Computed values

Task: estimate the DFT-r2SCAN result for Al1 C1 N1 Si1 (space group P3m1).
Answer: shear modulus 130 GPa and E-modulus 319 GPa

Task: estimate the r²SCAN+rVV10 result for As4 Cd1 Ga2 Sn1 (space group I-42m).
Answer: shear modulus 34.2 GPa, E-modulus 87.3 GPa, Poisson's ratio 0.28, ρ 5.54 g/cc, K 65.3 GPa and Ranganathan–Ostoja-Starzewski anisotropy index 0.56

Task: estimate the r²SCAN+U result for babingtonite (Ca2Fe2Si5O14(OH)).
Answer: shear modulus 54.1 GPa, E-modulus 138 GPa, Poisson's ratio 0.27, ρ 3.38 g/cc, K 97.9 GPa and Ranganathan–Ostoja-Starzewski anisotropy index 0.60
Experiment gives Ca2Fe2Si5O14(OH) (P-1) a density of 3.36 g/cm³ (babingtonite, approximate, natural mineral).

Task: estimate the DFT-r2SCAN result for calcium metagermanate (CaGeO3) (space group I41/a).
Answer: shear modulus 67 GPa and E-modulus 172 GPa
As measured, CaGeO3 (perovskite, Pnma) has a shear modulus of 109 GPa (isotropic aggregate value).